Calculated properties

baryte (barium sulphate)
functional: r²SCAN
single-crystal elastic constant C11: 97.1 GPa
single-crystal elastic constant C12: 51.8 GPa
single-crystal elastic constant C13: 35.2 GPa
single-crystal elastic constant C22: 83.4 GPa
single-crystal elastic constant C23: 32.5 GPa
single-crystal elastic constant C33: 110 GPa